Computed values

We ran DFT-r2SCAN on UPd₅Al₂ (space group I4/mmm) and found that its critical tensile strain ε_c at peak stress is 24 % and its ideal tensile strength along the c axis is 18.86 GPa.